Computed values

formula & symmetry & theory & result \\
\hline
Sr14Fe14O39 & P1, no. 1 & r2SCAN+U & volume of the conventional unit cell (Z = 1) 816.7 Å³ \\
β-gallium nitride & - & LDA & unit cell volume (8 atoms) 89.80 Å³; volume per atom 11.22 Å³ \\
La2Pd3PtIn2 & P3m1 & r2SCAN & volume of the conventional unit cell (Z = 1) 176.6 Å³ \\
chalcopyrite ZnGeAs2 & I-42d & PET-OMAD-S (machine-learned potential) & unit cell volume (16 atoms) 358.9 Å³; volume per atom 22.43 Å³ \\
RbGeCl3 (rubidium germanium chloride) & P21/m, no. 11 & HSEsol & unit cell volume (10 atoms) 303.5 Å³; volume per atom 30.35 Å³ \\
CdHgSeTe & R3m & PET-OMAD-S (machine-learned potential) & unit cell volume (hexagonal axes) 376.5 Å³; number of atoms in the cell 12 \\
BaSiF6 (barium fluorosilicate) & R-3m, no. 166 & PBEsol & cell volume (hexagonal axes, 24 atoms) 309.8 Å³; volume per atom 12.91 Å³ \\
Li2CuSn2 & I41/amd, no. 141 & r2SCAN & conventional cell volume (Z = 4) 376.7 Å³ \\
alpha-cristobalite silica & P41212, no. 92 & PET-OMat-S (machine-learned potential) & cell volume V 183.9 Å³; number of formula units Z 4 \\
CdSnS3 & R-3, no. 148 & PBE & unit cell volume (hexagonal axes, Z = 6) 685.9 Å³ \\
Ca4CCl4 & I4/mmm, no. 139 & PET-OMAD-S (machine-learned potential) & conventional cell volume (18 atoms) 379.2 Å³ \\
LiAsF6 & R-3 & optB88-vdW & volume of the conventional unit cell (hexagonal axes) 262.1 Å³; number of formula units Z 3 \\
Ag2CdGeTe3S & P1 & HSE06 & conventional cell volume 239.4 Å³; number of atoms in the cell 8 \\
GeSiCSn & P3m1, no. 156 & PET-OMAD-S (machine-learned potential) & volume of the unit cell (Z = 1) 73.25 Å³ \\
RbLiZnO2 & I-4m2, no. 119 & r2SCAN+rVV10 & cell volume 137.7 Å³; number of formula units Z 2 \\
Na3AgS2 & Ibam, no. 72 & r2SCAN & conventional cell volume 553.0 Å³; number of formula units Z 4; volume per atom 23.04 Å³ \\
InGaAl3As3Sb2 & C222, no. 21 & PET-OMat-S+D3(BJ) (machine-learned potential) & unit cell volume 1055 Å³; number of formula units Z 4 \\
ZnAl4As4S & R3m, no. 160 & r2SCAN & unit cell volume (hexagonal axes, 30 atoms) 668.7 Å³ \\
CrAlH6 & R-3, no. 148 & PBEsol & conventional cell volume (hexagonal axes, Z = 3) 185.2 Å³ \\
Mg3Pd4Tl & Im-3m & r2SCAN & volume of the conventional unit cell 264.0 Å³; number of atoms in the cell 16 \\
LuThNbO6 & Imm2 & r2SCAN & cell volume V (18 atoms) 218.7 Å³; volume per atom 12.15 Å³ \\
LuB12 (lutetium dodecaboride) & Fm-3m, no. 225 & r2SCAN & volume of the conventional unit cell 412.2 Å³; number of atoms in the cell 52 \\
C12H11Br2NO2 & P-1, no. 2 & r2SCAN+rVV10 & volume of the conventional unit cell 585.8 Å³; number of atoms in the cell 56; volume per atom 10.46 Å³ \\
ZnPbF6 & R-3, no. 148 & PBEsol & volume of the unit cell (hexagonal axes, Z = 3) 275.5 Å³; volume per atom 11.48 Å³ \\
LaYS2 & R-3m, no. 166 & r2SCAN & unit cell volume (hexagonal axes) 278.6 Å³; number of atoms in the cell 12 \\
Ca2Ir2GaSi & P4mm, no. 99 & PET-MAD-S 1.6 (machine-learned potential) & volume of the unit cell 123.4 Å³; number of atoms in the cell 6 \\
LiCuF2 & P4/mmm & PBE & conventional cell volume (Z = 1) 44.31 Å³ \\
ZnAl2Si2 & Pmma & r2SCAN & volume of the conventional unit cell 1388 Å³; number of atoms in the cell 80 \\
MoAl & Cm & r2SCAN & unit cell volume (12 atoms) 182.5 Å³; volume per atom 15.21 Å³ \\
Ag3S & P-31m, no. 162 & r2SCAN+rVV10 & cell volume (8 atoms) 152.6 Å³; volume per atom 19.08 Å³ \\
ZnPtAsO6 & P-31c, no. 163 & r2SCAN & cell volume 188.3 Å³; number of atoms in the cell 18; volume per atom 10.46 Å³ \\
PbRhO3 & P63/mmc, no. 194 & r2SCAN & unit cell volume (10 atoms) 133.9 Å³ \\